## orthorhombic PdMg₄ [Ccce]
GGA-PBEsol results
unit-cell volume: 437.0 Å³
number of formula units Z: 4

## hexagonal ThAl₂ [P6₃/mmc]
r2SCAN+rVV10 results
unit-cell volume: 256.7 Å³
number of atoms in the cell: 12

## monoclinic MgSnGe₂Sb₄ [Cm]
LDA results
unit-cell volume (Z = 2): 399.3 Å³
volume per atom: 24.96 Å³

## tetragonal CaIn₂Ga [I4/mmm]
r²SCAN results
unit-cell volume (Z = 4): 386.2 Å³

## monoclinic Sn₃Ge₂SiC₂ [Pm]
r²SCAN results
unit-cell volume: 171.4 Å³
number of atoms in the cell: 8

## monoclinic HfTaNbWSi₂ [Cm]
HSE results
unit-cell volume (Z = 2): 193.8 Å³

## cubic SnRuGe [F4̄3m]
PET-OMat-S (machine-learned potential) results
unit-cell volume: 237.8 Å³
number of atoms in the cell: 12

## trigonal In₅AlAs₆ [P3m1]
PET-OMat-S (machine-learned potential) results
unit-cell volume: 343.0 Å³
number of formula units Z: 1